Calculated properties

With r2SCAN meta-GGA, we obtain for iron nitride (Fe8N7) in P-42m a volume of the unit cell of 167.0 Å³ and a number of formula units Z of 1.
With r2SCAN meta-GGA, we obtain for niobium aluminum carbide (Nb3AlC) in Cmcm a volume of the conventional unit cell of 301.0 Å³ and a number of atoms in the cell of 20.
Calculations on NbVNi4 in Pmmn with DFT-LDA yield a unit cell volume of 137.6 Å³ and a number of atoms in the cell of 12.
Calculations on CaLaYZn in I4/mmm with r2SCAN meta-GGA yield a volume of the unit cell of 513.5 Å³ and a number of formula units Z of 4.
With GGA-PBEsol, we obtain for intermetallic La2InGa11 in Cm a unit cell volume of 563.3 Å³ and a number of atoms in the cell of 28.
With r2SCAN meta-GGA, we obtain for NiRh3Ir3 in P63/m a unit cell volume (14 atoms) of 190.1 Å³.
Calculations on BeP2O4F4 in I-42d with r2SCAN+rVV10 yield a cell volume of 1105 Å³ and a number of formula units Z of 4.
Calculations on zirconium tantalum tungsten carbide (Zr2TaW2C3) in I4/mmm with r2SCAN meta-GGA yield a cell volume V of 214.9 Å³, a number of atoms in the cell of 16 and a volume per atom of 13.43 Å³.
Calculations on nickel fluoride (Ni3F10) in P-1 with r2SCAN+U yield a unit-cell volume (13 atoms) of 150.3 Å³.
With r2SCAN+rVV10, we obtain for indium monofluoride in Fddd a conventional cell volume of 678.1 Å³ and a number of atoms in the cell of 32.
With r2SCAN+rVV10, we obtain for barium bismuth tantalum sulfide (Ba2BiTaS6) in C2/m a unit cell volume (Z = 2) of 517.8 Å³.
With GGA-PBEsol, we obtain for diniobium carbide in Pnnm a unit-cell volume of 81.98 Å³ and a number of formula units Z of 2.
With r2SCAN meta-GGA, we obtain for Zn2Mg3S2Te3 in Imm2 a unit-cell volume of 543.4 Å³, a number of formula units Z of 2 and a volume per atom of 27.17 Å³.
Calculations on Ta2B in P-3m1 with GGA-PBE yield a unit-cell volume (3 atoms) of 44.03 Å³.
With r2SCAN meta-GGA, we obtain for cesium beryllium phosphide (CsBeP) in C2/m a unit cell volume (Z = 4) of 327.8 Å³ and a volume per atom of 27.32 Å³.
Calculations on WSnPtS6 in P3m1 with r2SCAN+rVV10 yield a unit-cell volume of 180.9 Å³ and a number of formula units Z of 1.
With TM, we obtain for scandium indium nitride (Sc3InN4) in C2/m a unit cell volume of 188.1 Å³ and a number of formula units Z of 2.
Calculations on aluminum thiophosphate in P-42m with optB86b-vdW yield a volume of the conventional unit cell (Z = 1) of 153.5 Å³.
Calculations on lutetium osmium boride (LuOs2B3) in Cmcm with r2SCAN meta-GGA yield a conventional cell volume of 265.9 Å³, a number of atoms in the cell of 24 and a volume per atom of 11.08 Å³.
Calculations on Ga4InN3As2 in R3m with r2SCAN meta-GGA yield a unit-cell volume (hexagonal axes) of 493.1 Å³ and a number of atoms in the cell of 30.
With r2SCAN meta-GGA, we obtain for chromium titanium nitride (CrTi3N4) in Pm-3m a volume of the unit cell (Z = 1) of 74.72 Å³.
With PET-OMat-S (machine-learned potential), we obtain for GaAlIn4Sc2N8 in Amm2 (remark: doubtful: the cells may differ in a second way, such as a distortion that only some of them made, so their differences needn't come from the stated change) a unit cell volume of 381.4 Å³ and a number of formula units Z of 2.
With r2SCAN meta-GGA, we obtain for intermetallic Mg2YNi in Cmcm a cell volume V of 330.5 Å³ and a number of formula units Z of 4.
With r2SCAN meta-GGA, we obtain for intermetallic Zr2AgIn in P4/mmm a unit cell volume of 83.28 Å³, a number of atoms in the cell of 4 and a volume per atom of 20.82 Å³.
With MACE-MPA-0 (machine-learned potential), we obtain for Ag2RbCs3PAs in Pm a unit cell volume of 285.3 Å³ and a number of formula units Z of 1.
Calculations on intermetallic Mg3Hf2Zr2 in Cmmm with r2SCAN meta-GGA yield a unit cell volume of 323.4 Å³ and a number of atoms in the cell of 14.
With HSE06+D3, we obtain for γ-germanium nitride in Fd-3m a cell volume of 538.2 Å³ and a number of atoms in the cell of 56.
Calculations on RhSn2 in I4/mcm with HSE06 hybrid DFT yield a unit-cell volume (Z = 4) of 232.9 Å³ and a volume per atom of 19.41 Å³.
With r2SCAN meta-GGA, we obtain for Y2Ru5Al9 in I4/mmm a unit-cell volume (32 atoms) of 503.4 Å³.
With r2SCAN meta-GGA, we obtain for wurtzite-stannite HgCu2SiS4 a unit cell volume of 307.5 Å³ and a number of atoms in the cell of 16.
With r2SCAN meta-GGA, we obtain for sodium trititanate in P2_1/m a unit cell volume of 289.4 Å³ and a number of atoms in the cell of 24.
With r2SCAN meta-GGA, we obtain for intermetallic ScNbRu in Pmmm a cell volume V of 207.3 Å³, a number of formula units Z of 4 and a volume per atom of 17.27 Å³.